crystal  space group  case  method  G_0W_0(r²SCAN) QP spectral weight Z at the Fermi energy  reduction in band dispersion at EF by G₀W₀ corrections to r²SCAN [%]  width of the occupied bands in r²SCAN-based single-shot GW [eV]
Sc2Pt3Si2  No. 55  start: r²SCAN  G0W0@r2SCAN  0.71  -14  8.09